- iron telluride (Fe5Te4) [I4/m, tetragonal]: MACE-MPA-0 (machine-learned potential) conventional cell volume 361.3 Å³, number of atoms in the cell 18, volume per atom 20.07 Å³
- Fe-Co-Ni compound Fe6CoNi [P4/mmm, tetragonal]: EAM (force field) volume of the unit cell 92.78 Å³, number of atoms in the cell 8, volume per atom 11.60 Å³
- vanadium cobalt nickel silicide (V3Co4NiSi4) [Pm, monoclinic]: GGA-PBE unit cell volume (Z = 1) 143.1 Å³, volume per atom 11.92 Å³
- calcium strontium titanium oxide (CaSrTi2O6) [Amm2, orthorhombic]: SevenNet-l3i5 (machine-learned potential) volume of the conventional unit cell 243.6 Å³, number of atoms in the cell 20, volume per atom 12.18 Å³
- BaCaSe2O6 [R-3, rhombohedral]: GGA-PBEsol unit cell volume (hexagonal axes) 494.6 Å³, number of formula units Z 3, volume per atom 16.49 Å³
- W-Pt-Cu compound WPt5Cu4 [P4/mmm, tetragonal]: r2SCAN meta-GGA volume of the conventional unit cell (Z = 1) 138.3 Å³
- cadmium aluminum hafnium oxide (CdAl2HfO6) [P-6m2, hexagonal]: GGA-PBEsol unit cell volume 122.2 Å³, number of formula units Z 1, volume per atom 12.22 Å³
- B1 PbTe: revTPSS unit-cell volume (8 atoms) 274.7 Å³, volume per atom 34.34 Å³
- manganese cobalt germanide (MnCo2Ge) [Fm-3m, cubic]: r2SCAN meta-GGA cell volume 184.9 Å³, number of formula units Z 4, volume per atom 11.56 Å³
- filled skutterudite EuFe4P12: r2SCAN meta-GGA cell volume (Z = 2) 472.6 Å³
- cubic perovskite RbTaO3: GGA-PBE cell volume V (5 atoms) 67.20 Å³
- yttrium zirconium nitride (YZr5N6) [C2/m, monoclinic]: GGA-PBEsol cell volume V (24 atoms) 290.9 Å³